First-principles data

At the HSE06 level, GaInZnSe3Te in P1, no. 1 (+1.2% uniaxial strain along [100]) shows a longest distance from Se to its first shell of neighbours of 2.616 Å and a mean transverse strain of -0.414 %.